DFT results

r²SCAN predicts that fluorite-type Sn2Pt has a lowest optical phonon at the zone centre (negative if imaginary) of 128.9 cm⁻¹, a mean linear thermal expansion coefficient at 300 K of 11.91 10⁻⁶/K, a mean Grüneisen parameter at 300 K of 2.101, a heat capacity at constant pressure at 300 K of 75.21 J/(mol K) and an entropy at 298.15 K of 129.15 J/(mol K).
PBEsol predicts that Mg2NiPd (space group Fm-3m) has a lowest optical phonon at the zone centre (negative if imaginary) of 130.2 cm⁻¹, a mean linear thermal expansion coefficient at 300 K of 15.54 10⁻⁶/K, a mean Grüneisen parameter at 300 K of 1.793, a heat capacity at constant pressure at 300 K of 95.32 J/(mol K) and an entropy at 298.15 K of 123.80 J/(mol K).
PBEsol predicts that NiCu2Sn (space group P4/mmm) has a lowest optical phonon at the zone centre (negative if imaginary) of 124.9 cm⁻¹, a mean linear thermal expansion coefficient at 300 K of 16.12 10⁻⁶/K, a mean Grüneisen parameter at 300 K of 2.426, a heat capacity at constant pressure at 300 K of 100.08 J/(mol K) and an entropy at 298.15 K of 144.76 J/(mol K).
PET-OMAD-S (machine-learned potential) gives MoAs2 (molybdenum diarsenide) (space group C2/m, #12) (C2/m before relaxation) a lowest optical phonon at the zone centre (negative if imaginary) of 138.6 cm⁻¹, a mean linear thermal expansion coefficient at 300 K of 9.419 10⁻⁶/K, a mean Grüneisen parameter at 300 K of 1.727, a heat capacity at constant pressure at 300 K of 70.53 J/(mol K) and an entropy at 298.15 K of 88.05 J/(mol K).
PET-OMAD-S (machine-learned potential) predicts that InScN2 (space group P4/nmm, #129) has a lowest optical phonon at the zone centre (negative if imaginary) of 112.0 cm⁻¹, a mean linear thermal expansion coefficient at 300 K of 9.705 10⁻⁶/K, a thermal expansion coefficient across the c axis at 300 K of 9.665 10⁻⁶/K, a thermal expansion coefficient along the c axis at 300 K of 9.786 10⁻⁶/K, a mean Grüneisen parameter at 300 K of 1.891 and a heat capacity at constant pressure at 300 K of 81.96 J/(mol K).
PBEsol predicts that wurtzite indium(III) phosphide (InP) (space group P6_3mc, #186) has a lowest optical phonon at the zone centre (negative if imaginary) of 52.19 cm⁻¹, a mean linear thermal expansion coefficient at 300 K of 4.229 10⁻⁶/K, a thermal expansion coefficient across the c axis at 300 K of 4.126 10⁻⁶/K, a thermal expansion coefficient along the c axis at 300 K of 4.436 10⁻⁶/K, a mean Grüneisen parameter at 300 K of 0.569 and a heat capacity at constant pressure at 300 K of 45.34 J/(mol K). Experimentally, InP (F-43m) has a Grüneisen parameter of 0.6 (high-temperature value, thermal expansion). Experimentally, InP (cubic, F-43m) has a linear thermal expansion coefficient of 4.5 10⁻⁶/K and a linear thermal expansion coefficient of 4.75 10⁻⁶/K (single crystal, 300 K). Experimentally, InP (zincblende, F-43m) has a heat capacity of 45.2 J/(mol K) (298 K).
PBEsol gives Cd2MgS3 (space group I-4m2, #119) a lowest optical phonon at the zone centre (negative if imaginary) of 50.94 cm⁻¹, a mean linear thermal expansion coefficient at 300 K of 3.914 10⁻⁶/K, a mean Grüneisen parameter at 300 K of 0.451, a heat capacity at constant pressure at 300 K of 136.62 J/(mol K) and an entropy at 298.15 K of 196.80 J/(mol K).
PET-OMAD-S (machine-learned potential) predicts that MgSc2Sn (space group P4/mmm) has a lowest optical phonon at the zone centre (negative if imaginary) of 141.6 cm⁻¹, a mean linear thermal expansion coefficient at 300 K of 9.909 10⁻⁶/K, a mean Grüneisen parameter at 300 K of 1.002, a heat capacity at constant pressure at 300 K of 94.92 J/(mol K) and an entropy at 298.15 K of 130.88 J/(mol K).
PBEsol predicts that Mg3S2Se (space group Immm, #71) has a lowest optical phonon at the zone centre (negative if imaginary) of 120.6 cm⁻¹, a mean linear thermal expansion coefficient at 300 K of 15.66 10⁻⁶/K, a mean Grüneisen parameter at 300 K of 1.671, a heat capacity at constant pressure at 300 K of 140.58 J/(mol K) and an entropy at 298.15 K of 168.90 J/(mol K).
PBEsol predicts that Hf2ZrB6 (space group P6/mmm, #191) has a lowest optical phonon at the zone centre (negative if imaginary) of 181.3 cm⁻¹, a mean linear thermal expansion coefficient at 300 K of 4.711 10⁻⁶/K, a mean Grüneisen parameter at 300 K of 1.364, a heat capacity at constant pressure at 300 K of 144.72 J/(mol K) and an entropy at 298.15 K of 117.72 J/(mol K).
PBEsol gives SnGeSi6 (space group P-42m) a lowest optical phonon at the zone centre (negative if imaginary) of 77.98 cm⁻¹, a mean linear thermal expansion coefficient at 300 K of 2.702 10⁻⁶/K, a mean Grüneisen parameter at 300 K of 0.411, a heat capacity at constant pressure at 300 K of 168.72 J/(mol K) and an entropy at 298.15 K of 194.96 J/(mol K).
r²SCAN gives GaAgMg2Te4 (space group I-42m, #121) a lowest optical phonon at the zone centre (negative if imaginary) of 40.07 cm⁻¹, a mean linear thermal expansion coefficient at 300 K of 6.944 10⁻⁶/K, a mean Grüneisen parameter at 300 K of 0.703, a heat capacity at constant pressure at 300 K of 191.12 J/(mol K) and an entropy at 298.15 K of 331.68 J/(mol K).
r²SCAN predicts that Al3BN2P2 (space group P-4m2, #115) has a lowest optical phonon at the zone centre (negative if imaginary) of 184.3 cm⁻¹, a mean linear thermal expansion coefficient at 300 K of 3.554 10⁻⁶/K, a mean Grüneisen parameter at 300 K of 0.766, a heat capacity at constant pressure at 300 K of 135.36 J/(mol K) and an entropy at 298.15 K of 101.44 J/(mol K).
r²SCAN predicts that InAuS2 (space group R-3m, #166) has a lowest optical phonon at the zone centre (negative if imaginary) of 65.42 cm⁻¹, a mean linear thermal expansion coefficient at 300 K of 5.885 10⁻⁶/K, a thermal expansion coefficient across the c axis at 300 K of 6.624 10⁻⁶/K, a thermal expansion coefficient along the c axis at 300 K of 4.406 10⁻⁶/K, a mean Grüneisen parameter at 300 K of 0.652 and a heat capacity at constant pressure at 300 K of 91.64 J/(mol K).
PET-OMAD-S (machine-learned potential) predicts that Cu2YSi2 (space group I4/mmm, #139) has a lowest optical phonon at the zone centre (negative if imaginary) of 109.2 cm⁻¹, a mean linear thermal expansion coefficient at 300 K of 11.63 10⁻⁶/K, a mean Grüneisen parameter at 300 K of 1.648, a heat capacity at constant pressure at 300 K of 114.45 J/(mol K) and an entropy at 298.15 K of 143.10 J/(mol K).
r²SCAN predicts that SnPtS4 (space group Imma) has a lowest optical phonon at the zone centre (negative if imaginary) of 75.02 cm⁻¹, a mean linear thermal expansion coefficient at 300 K of 6.087 10⁻⁶/K, a mean Grüneisen parameter at 300 K of 0.552, a heat capacity at constant pressure at 300 K of 133.62 J/(mol K) and an entropy at 298.15 K of 160.80 J/(mol K).
r²SCAN predicts that PbSn2SiO8 (space group Cmmm, #65) has a lowest optical phonon at the zone centre (negative if imaginary) of 94.94 cm⁻¹, a mean linear thermal expansion coefficient at 300 K of 4.025 10⁻⁶/K, a mean Grüneisen parameter at 300 K of 0.933, a heat capacity at constant pressure at 300 K of 217.1 J/(mol K) and an entropy at 298.15 K of 202.0 J/(mol K).
r²SCAN gives GeSi2 (space group I-4m2, #119) a lowest optical phonon at the zone centre (negative if imaginary) of 108.5 cm⁻¹, a mean linear thermal expansion coefficient at 300 K of 3.865 10⁻⁶/K, a mean Grüneisen parameter at 300 K of 0.624, a heat capacity at constant pressure at 300 K of 62.70 J/(mol K) and an entropy at 298.15 K of 67.59 J/(mol K).
PBEsol predicts that Cd2MgSTe2 (space group I-4m2, #119) has a lowest optical phonon at the zone centre (negative if imaginary) of 37.83 cm⁻¹, a mean linear thermal expansion coefficient at 300 K of 4.305 10⁻⁶/K, a mean Grüneisen parameter at 300 K of 0.449, a heat capacity at constant pressure at 300 K of 142.50 J/(mol K) and an entropy at 298.15 K of 247.44 J/(mol K).
PBEsol predicts that HfZrO4 (HZO) (space group P2/c, #13) has a lowest optical phonon at the zone centre (negative if imaginary) of 113.3 cm⁻¹, a mean linear thermal expansion coefficient at 300 K of 0.628 10⁻⁶/K, a mean Grüneisen parameter at 300 K of 0.155, a heat capacity at constant pressure at 300 K of 114.66 J/(mol K) and an entropy at 298.15 K of 118.68 J/(mol K).
PBEsol gives orthorhombic calcium hydride (CaH2) a lowest optical phonon at the zone centre (negative if imaginary) of 126.9 cm⁻¹, a mean linear thermal expansion coefficient at 300 K of 14.09 10⁻⁶/K, a mean Grüneisen parameter at 300 K of 1.140, a heat capacity at constant pressure at 300 K of 38.70 J/(mol K) and an entropy at 298.15 K of 35.13 J/(mol K). Experimentally, it has a heat capacity of 41 J/(mol K) (single crystal, 298 K) and a standard entropy of 41.4 J/(mol K) (single crystal, 298 K).
PET-OMAD-S (machine-learned potential) gives hexagonal close-packed barium metal (Ba) a lowest optical phonon at the zone centre (negative if imaginary) of 26.25 cm⁻¹, a mean linear thermal expansion coefficient at 300 K of 22.33 10⁻⁶/K, a thermal expansion coefficient across the c axis at 300 K of 24.00 10⁻⁶/K, a thermal expansion coefficient along the c axis at 300 K of 18.99 10⁻⁶/K, a mean Grüneisen parameter at 300 K of 0.627 and a heat capacity at constant pressure at 300 K of 25.14 J/(mol K). As measured, it has a heat capacity of 26.4 J/(mol K) (II, 298 K). As measured, Ba (Im-3m) has a linear thermal expansion coefficient of 18.8 10⁻⁶/K (298 K) and a linear thermal expansion coefficient of 18 10⁻⁶/K (273 to 373 K). As measured, Ba (bcc, Im-3m) has a linear thermal expansion coefficient of 19 10⁻⁶/K (293 K) and a Grüneisen parameter of 0.86.
r²SCAN predicts that RuMoWV (space group F-43m, #216) has a lowest optical phonon at the zone centre (negative if imaginary) of 128.3 cm⁻¹, a mean linear thermal expansion coefficient at 300 K of 6.306 10⁻⁶/K, a mean Grüneisen parameter at 300 K of 1.958, a heat capacity at constant pressure at 300 K of 97.08 J/(mol K) and an entropy at 298.15 K of 125.96 J/(mol K).
PBEsol predicts that BeMgGe2As4 (space group I-4, #82) has a lowest optical phonon at the zone centre (negative if imaginary) of 73.06 cm⁻¹, a mean linear thermal expansion coefficient at 300 K of 4.974 10⁻⁶/K, a mean Grüneisen parameter at 300 K of 0.579, a heat capacity at constant pressure at 300 K of 179.04 J/(mol K) and an entropy at 298.15 K of 240.00 J/(mol K).